Formula, Symmetry, Theory, Result
Rb2NaVF6, R-3m, r2SCAN+SOC, orbital contribution to the V magnetic moment with spins oriented along the c axis -0.025 μB; orbital moment per V atom (M ∥ a) -0.039 μB
Mn2NbGa, "P4/mmm, No. 123", r2SCAN+SOC, orbital moment per Nb atom (M ∥ a) -0.021 μB